| formula | space group | method | remark | result |
|---|---|---|---|---|
| C$_2$Cl$_{16}$Si$_6$ | P$\bar{1}$ | PET-MAD-S 1.6+D3(BJ) (machine-learned potential) | - | unit-cell volume (Z = 1) 584.8 Å³; volume per atom 24.36 Å³ |
| CsF$_6$ScSn | P3 | DFT-r2SCAN | - | unit cell volume (9 atoms) 178.9 Å³ |
| FeZr$_2$ | Cmcm | MACE-MPA-0 (machine-learned potential) | - | volume of the conventional unit cell (Z = 4) 219.6 Å³; volume per atom 18.30 Å³ |
| orthorhombic PdSi | - | optB88-vdW | - | cell volume 122.9 Å³; number of formula units Z 4 |
| HfSb$_2$ | I4/mcm | LAK | - | unit-cell volume 298.4 Å³; number of atoms in the cell 12 |
| Fr$_2$I$_6$KLa | Fm$\bar{3}$m | DFT-PBEsol | - | unit cell volume 2084 Å³; number of atoms in the cell 40 |
| GeSc$_4$Se$_3$ | C2/m | DFT-r2SCAN | - | volume of the unit cell 329.9 Å³; number of formula units Z 2 |
| LaFe3(BO3)4 | R32 | r²SCAN+U | - | volume of the unit cell (hexagonal axes) 619.2 Å³; number of formula units Z 3; volume per atom 10.32 Å³ |
| γ-CuBr | F-43m | optB86b-vdW | - | unit cell volume (8 atoms) 181.7 Å³ |
| InIrTaTc | P4$_2$/mmc | PET-OMAD-S (machine-learned potential) | - | cell volume 128.2 Å³; number of atoms in the cell 8 |
| Cl$_2$Ti | R3m | PET-MAD-S 1.6+D3(BJ) (machine-learned potential) | - | volume of the unit cell (hexagonal axes) 170.6 Å³; number of atoms in the cell 9 |
| AgP2TaSe6 | C2 | PBE+D3(BJ) | - | volume of the unit cell 463.7 Å³; number of formula units Z 2 |
| GeSb$_2$Te$_4$ | R3m | r²SCAN+rVV10 | - | volume of the conventional unit cell (hexagonal axes) 656.5 Å³; number of atoms in the cell 21; volume per atom 31.26 Å³ |
| Cl$_3$Sc | R$\bar{3}$ | DFT-PBEsol | - | volume of the unit cell (hexagonal axes, Z = 6) 660.2 Å³; volume per atom 27.51 Å³ |
| Cd$_2$S$_3$Zn | P6$_3$mc | r²SCAN+D4 | - | cell volume (12 atoms) 277.4 Å³; volume per atom 23.12 Å³ |
| Ru$_5$Ti | P$\bar{6}$2m | DFT-PBEsol | - | unit cell volume (6 atoms) 81.77 Å³ |
| Co$_3$Ni | Pm$\bar{3}$m | DFT-PBEsol | - | cell volume V (4 atoms) 41.52 Å³; volume per atom 10.38 Å³ |
| AgInZr$_2$ | P4mm | PET-OMat-S (machine-learned potential) | - | unit-cell volume (4 atoms) 87.38 Å³ |
| AsIrTe | P2$_1$3 | rev-vdW-DF2 | - | unit-cell volume 245.0 Å³; number of atoms in the cell 12; volume per atom 20.42 Å³ |
| TaRuIrCo | Pmmm | MACE-MPA-0 (machine-learned potential) | - | cell volume 56.46 Å³; number of atoms in the cell 4 |
| Nb$_2$TaW$_3$ | Amm2 | DFT-r2SCAN | - | unit-cell volume (Z = 2) 201.6 Å³ |
| La$_5$Rh$_2$Sb | I4/mcm | DFT-r2SCAN | - | unit cell volume (32 atoms) 927.0 Å³ |
| (H$_3$O)K$_2$(HSO$_4$)(SO$_4$)·H$_2$O | P1 | DFT-r2SCAN | - | cell volume V (Z = 1) 282.2 Å³ |
| alumotantite (AlO$_4$Ta) | - | DFT-r2SCAN | - | conventional cell volume 240.2 Å³; number of atoms in the cell 24 |
| ZrVS2Se2 | P-3m1 | rev-vdW-DF2 | - | conventional cell volume (Z = 1) 127.0 Å³ |
| HfNbS$_2$Te$_2$ | P3m1 | r²SCAN+rVV10 | - | unit cell volume (6 atoms) 148.4 Å³ |
| Mo2AuC | R3m | DFT-PBEsol | - | conventional cell volume (hexagonal axes) 162.4 Å³; number of formula units Z 3; volume per atom 13.53 Å³ |
| Br$_4$InNa$_2$Tl | P2/m | DFT-PBEsol | - | unit cell volume 243.1 Å³; number of atoms in the cell 8 |
| LiNaS$_5$U$_2$ | I4/m | DFT-r2SCAN | - | volume of the unit cell (36 atoms) 799.2 Å³; volume per atom 22.20 Å³ |
| LiO$_4$PrSi | I$\bar{4}$ | DFT-r2SCAN | - | cell volume 168.8 Å³; number of formula units Z 2 |
| CuRhTi | C2/c | DFT-PBEsol | - | unit cell volume (12 atoms) 163.1 Å³ |
| AgCuAuI2Br2 | C2 | GFN1-xTB (tight binding) | doubtful: it relaxed to a cell whose proportions differ from the given one's by over 8% | unit cell volume (14 atoms) 446.0 Å³ |